DFT results

InBiSe3 (space group No. 166) by optB86b-vdW => cell volume (hexagonal axes, Z = 6) 817.8 Å³
MnNiCsF6 (space group No. 74) by r2SCAN+U => volume of the unit cell (Z = 4) 555.8 Å³, volume per atom 15.44 Å³
PtPd3Ni4 (space group I4/mmm) by SevenNet-l3i5 (machine-learned potential) => cell volume V 214.0 Å³, number of atoms in the cell 16, volume per atom 13.37 Å³
Cd2Hg8Se3STe6 (space group Pm) by Stillinger-Weber (force field) => unit cell volume 621.5 Å³, number of formula units Z 1
Au4Ag2Ra (space group No. 62) by r²SCAN => cell volume V 620.2 Å³, number of atoms in the cell 28
Cu3AgPt (space group No. 8) by PET-OMat-S (machine-learned potential) => unit cell volume (10 atoms) 138.2 Å³, volume per atom 13.82 Å³
BeSiN2 (space group No. 156) by PET-MAD-S 1.6 (machine-learned potential) => volume of the unit cell (Z = 1) 33.50 Å³, volume per atom 8.376 Å³
Al2Ga2InN5 (space group No. 8) by GGA-PBEsol => unit cell volume (20 atoms) 234.2 Å³
CaSrSi (space group No. 62) by r2SCAN+rVV10 => volume of the conventional unit cell 359.3 Å³, number of atoms in the cell 12, volume per atom 29.94 Å³
MoFeSbO6 (space group No. 102) by r2SCAN+U => unit cell volume 203.6 Å³, number of formula units Z 2
GaZn2AuSr (space group No. 42) by MACE-MPA-0 (machine-learned potential) => unit cell volume 432.1 Å³, number of atoms in the cell 20, volume per atom 21.60 Å³
Pd3Ni3Na4 (space group No. 8) by r²SCAN (remark: doubtful) => unit-cell volume 376.9 Å³, number of atoms in the cell 20, volume per atom 18.84 Å³
Ga2InScS6 (space group No. 164) by GGA-PBEsol => cell volume V 207.9 Å³, number of formula units Z 1, volume per atom 20.79 Å³
spinel Cr2CdSe4 by GGA-PBE => unit cell volume 1283 Å³, number of formula units Z 8
Ni5Si3 (space group C2/c) by r²SCAN => unit-cell volume (32 atoms) 357.4 Å³, volume per atom 11.17 Å³
D022 Al3Ti (space group No. 139) by r²SCAN => volume of the unit cell (8 atoms) 125.2 Å³, volume per atom 15.65 Å³
In2AlSrLiP4 (space group No. 111) by PET-OMat-S (machine-learned potential) => unit cell volume 228.4 Å³, number of formula units Z 1, volume per atom 25.38 Å³
cubic Laves phase W2Hf by r²SCAN => volume of the conventional unit cell 436.5 Å³, number of formula units Z 8, volume per atom 18.19 Å³
AlB2-type MgB2 (space group No. 191) by r2SCAN+SOC => unit cell volume 28.64 Å³, number of atoms in the cell 3, volume per atom 9.548 Å³
HfTi12Sn3O32 (space group C2) by r2SCANh => unit-cell volume (Z = 2) 1014 Å³
In3AgK2Se6 (space group No. 15) by revPBE => unit cell volume 3210 Å³, number of atoms in the cell 96
Au2O2F6 (space group No. 12) by r2SCAN+rVV10 => unit cell volume (60 atoms) 874.2 Å³
NbYO4 (space group No. 115) by GGA-PBE => volume of the unit cell 70.30 Å³, number of atoms in the cell 6
TiZrTe3 (space group No. 11) by r²SCAN => unit-cell volume 273.7 Å³, number of atoms in the cell 10